formula, space group, theory, result
monoclinic AuCaO2, #12, vdW-DF2, cell volume V 242.4 Å³; number of formula units Z 4; volume per atom 15.15 Å³
tetragonal Pd3MgCa2Sb4, #115, r²SCAN, cell volume V 231.9 Å³; number of atoms in the cell 10
Bi4S3Te3, Cm, MACE-MPA-0 (machine-learned potential), cell volume V (20 atoms) 644.6 Å³
monoclinic Zn2MgS3, #9, MACE-MPA-0 (machine-learned potential), cell volume V 507.8 Å³; number of formula units Z 4
Ga3AlP4, P3m1, GGA-PBEsol, cell volume V 161.5 Å³; number of atoms in the cell 8; volume per atom 20.19 Å³
tetragonal ZnMo8, #139, PET-OMat-S (machine-learned potential), cell volume V 281.6 Å³; number of formula units Z 2
wurtzite CdTe, #186, Stillinger-Weber (force field), cell volume V 137.7 Å³; number of formula units Z 2; volume per atom 34.43 Å³
tetragonal AlMg2Si2, #127, r²SCAN, cell volume V (10 atoms) 178.3 Å³
Zn4SnGeO8, F-43m, PET-MAD-S 1.6 (machine-learned potential), cell volume V 611.5 Å³; number of formula units Z 4
MoW2O9, Cmmm, r²SCAN, cell volume V (Z = 2) 357.9 Å³
orthorhombic Ir2FeMn3, #38, r²SCAN, cell volume V (12 atoms) 162.6 Å³; volume per atom 13.55 Å³
orthorhombic AlIn3As3Sb, #25, PET-OMAD-S (machine-learned potential), cell volume V 226.8 Å³; number of formula units Z 1; volume per atom 28.35 Å³
orthorhombic AuCu2Ca6, #71, r²SCAN, cell volume V (Z = 4) 1030 Å³
trigonal GaCuSSe, #164, PBE+D3(BJ), cell volume V (Z = 2) 163.8 Å³
SnSb2, P-3m1, r²SCAN, cell volume V 87.06 Å³; number of formula units Z 1
monoclinic CdLi2SiO4, #12, PET-OMAD-S (machine-learned potential), cell volume V (16 atoms) 154.0 Å³
cubic VK3Se4, #217, PET-OMat-S (machine-learned potential), cell volume V 523.2 Å³; number of atoms in the cell 16
Ba2MoZnN, P4/mmm, SevenNet-l3i5 (machine-learned potential), cell volume V (5 atoms) 126.0 Å³; volume per atom 25.20 Å³
cubic Sc2O3, -, SevenNet-l3i5+D3(BJ) (machine-learned potential), cell volume V (Z = 16) 956.3 Å³
CdCoV2O7, Ima2, PBE+U, cell volume V 506.4 Å³; number of atoms in the cell 44
In5GaAl2N4Sb4, Pm, PET-MAD-S 1.6 (machine-learned potential), cell volume V (16 atoms) 355.2 Å³; volume per atom 22.20 Å³
Na2Te, Fm-3m, AM05, cell volume V 389.2 Å³; number of atoms in the cell 12
trigonal ZrInSbO6, #150, r2SCAN+rVV10, cell volume V 331.3 Å³; number of formula units Z 3
cubic FeRuTiGe, #216, PET-OMat-S (machine-learned potential), cell volume V (Z = 4) 210.9 Å³; volume per atom 13.18 Å³